Simulation summary

crystal, symmetry, functional, unit-cell volume [Å³], number of atoms in the cell
ZrNi2Si2, I4/mmm, DFT-LDA, 131.0, 10